tetragonal Hf$_3$Si$_2$ in P4/mbm, tetragonal, Lu replacing Hf (4-fold site), site fraction 1/24 / DFT-HSE06 / substitution energy 0.75 eV
orthorhombic BaMnS$_3$ in Pnma, orthorhombic / DFT-r2SCAN / magnitude of C$_Q$(Mn) 8.37 MHz / frequency of the uppermost Mn NQR line 2.50 MHz
CdCl2-type cadmium(II) bromide in R$\bar{3}$m, rhombohedral, p-type transport / HSE06+SOC / peak τ-scaled power factor σS²/τ at 300 K 50 ×10¹⁰ W/(m K² s) / peak τ-scaled power factor σS²/τ at 600 K 78 ×10¹⁰ W/(m K² s) / peak τ-scaled power factor σS²/τ at 900 K 86 ×10¹⁰ W/(m K² s)
hexagonal TiCoGa in P$\bar{6}$2m, hexagonal / DFT-r2SCAN / heat of formation -0.47 eV atom⁻¹